| Formula | Symmetry | Functional | Result |
|---|---|---|---|
| bismuth tantalate | Pbcn | DD-r2SCANH with spin-orbit coupling | smallest vertical gap relative to the band gap E<sub>g</sub>, both from DD-r2SCANH 0.07 eV |
| YScAl<sub>2</sub> intermetallic | Fm-3m | r²SCAN | reflection dip wavelength λ<sub>dip</sub> 430 nm; reflectance at the dip 54 % |